When tetragonal In2Ga5Sb7 (space group I-4m2) is calculated with PET-OMAD-S (machine-learned potential), the conventional cell volume is 845.3 Å³, the number of formula units Z is 2 and the volume per atom is 30.19 Å³. We ran GGA-PBEsol on β-dimolybdenum nitride and found that its conventional cell volume is 141.4 Å³ and its number of formula units Z is 4. We ran GGA-PBEsol on tetragonal NiIn2O4 (space group I4/mmm) (remark: doubtful) and found that its conventional cell volume (14 atoms) is 157.2 Å³. We ran r2SCAN meta-GGA on monoclinic Ba2Ca3O5 (space group P2_1/m) and found that its conventional cell volume is 1316 Å³ and its number of formula units Z is 8.